First-principles data

| Formula | Symmetry | Theory | Hole density-of-states effective mass [m_e] | Effective density of states for holes at T = 300 K [per cm³] | Energy offset between the first and second valence bands [eV] |
|---|---|---|---|---|---|
| SnSrO2 | Pmmn, orthorhombic | r2SCAN+rVV10 | 5.2 | 3e+20 | 0.00 |